crystal & symmetry & functional & result \\
\hline
hafnium titanium ruthenium nitride (Hf₂TiRuN₄) & P2/m, monoclinic & DFT-PBEsol & unit cell volume 83.68 Å³; number of atoms in the cell 8 \\
tungsten platinum cobalt silicide (W$_{2}$PtCo$_{2}$Si$_{4}$) & P3m1 & DFT-HSE06 & cell volume (9 atoms) 129.4 Å³ \\
PtAl$_{4}$ intermetallic & Ccce & DFT-PBEsol & volume of the conventional unit cell 347.9 Å³; number of formula units Z 4 \\
Li$_{4}$Cd$_{2}$SnGeS$_{8}$ & Pm & DFT-r2SCAN & volume of the unit cell 353.2 Å³; number of formula units Z 1 \\
BaPtZn3 & I4mm & PET-OMAD-S (machine-learned potential) & volume of the unit cell (10 atoms) 207.2 Å³ \\
sodium lead scandium oxide (NaPb$_{2}$ScO$_{6}$) & R3 & DFT-r2SCAN & conventional cell volume (hexagonal axes, Z = 3) 398.4 Å³ \\
LiTlCd2Se4 & I-42m & r²SCAN+rVV10 & cell volume (16 atoms) 441.3 Å³ \\
NiSiBr6 & P4/mmm & rev-vdW-DF2 & unit cell volume 246.0 Å³; number of atoms in the cell 8; volume per atom 30.75 Å³ \\
RbLi2InCl6 & R-3 & DFT-r2SCAN & unit-cell volume (hexagonal axes) 840.4 Å³; number of formula units Z 3; volume per atom 28.01 Å³ \\
Mg$_{3}$CdTeS$_{3}$ & R3m & vdW-DF3-opt2 & cell volume V (hexagonal axes, 24 atoms) 617.9 Å³; volume per atom 25.75 Å³ \\
PtNi3Al4 & Im-3m & DFT (LDA) & cell volume V (Z = 2) 194.7 Å³; volume per atom 12.17 Å³ \\
C & Fd-3m & rev-vdW-DF2 & cell volume V (8 atoms) 45.44 Å³; volume per atom 5.680 Å³ \\
Ti$_{3}$Sn intermetallic & Pm$\bar{3}$m & DFT-r2SCAN & unit cell volume 71.70 Å³; number of formula units Z 1; volume per atom 17.93 Å³ \\
K$_{2}$Pb(CO$_{3}$)$_{2}$ & R$\bar{3}$m & DFT-r2SCAN & conventional cell volume (hexagonal axes) 499.3 Å³; number of atoms in the cell 33 \\
CdHgSTe & P3m1 & PET-OMAD-S+D3(BJ) (machine-learned potential) & unit cell volume (4 atoms) 113.9 Å³ \\
HfPdAgIn intermetallic & F$\bar{4}$3m & r²SCAN+rVV10 & unit cell volume (16 atoms) 287.2 Å³; volume per atom 17.95 Å³ \\